{"compound": "AgCu2SnF8", "space_group": "C2/m", "method": "DFT (r2SCAN)", "local magnetic moment on Cu [μB]": 0.43}